DFT results

BaLiN (No. 129); r2SCAN+rVV10; unit cell volume 118.7 Å³; number of atoms in the cell 6; volume per atom 19.78 Å³
OsSrBaH6 (No. 216); PET-OMat-S+D3(BJ) (machine-learned potential); unit cell volume 474.7 Å³; number of atoms in the cell 36; volume per atom 13.19 Å³
Ga4SiGeSe2 (No. 82); PBEsol+D3(BJ); volume of the conventional unit cell 367.0 Å³; number of formula units Z 2
AcLaNa2S4 (No. 10); r2SCAN+rVV10; unit cell volume (Z = 1) 208.2 Å³; volume per atom 26.03 Å³
CuSc3 (No. 221); PET-OMat-S (machine-learned potential); cell volume 82.52 Å³; number of atoms in the cell 4
In3Al2PSb4 (C2); GGA-PBEsol; unit cell volume (20 atoms) 603.4 Å³; volume per atom 30.17 Å³
Mo6C5 (No. 12); r²SCAN; volume of the conventional unit cell (Z = 2) 250.2 Å³; volume per atom 11.37 Å³
SnSrS2 (No. 31); SevenNet-l3i5 (machine-learned potential); conventional cell volume (8 atoms) 217.0 Å³
Cs3Na3Bi2 (P3m1); r2SCAN+rVV10; conventional cell volume 352.6 Å³; number of atoms in the cell 8; volume per atom 44.07 Å³
YCaGe3 (No. 11); r²SCAN; cell volume V (Z = 2) 226.7 Å³
ordered Hg0.5Zn0.5Te (No. 115); GGA-PBEsol; unit cell volume 123.9 Å³; number of atoms in the cell 4; volume per atom 30.98 Å³
yttrium tantalate (No. 36); r²SCAN; unit cell volume (Z = 4) 315.6 Å³
Ir4Ru5 (I4/mmm); PET-OMat-S (machine-learned potential); unit cell volume 253.7 Å³; number of formula units Z 2
Mg2Rb3Cl2F9 (No. 139); r2SCAN+rVV10; unit cell volume (Z = 2) 496.6 Å³; volume per atom 15.52 Å³
titanium nitride fluoride (No. 216); PBE+U; unit cell volume 124.4 Å³; number of formula units Z 4; volume per atom 10.37 Å³
NaCl-type strontium oxide; GGA-PBE; cell volume V (Z = 4) 140.9 Å³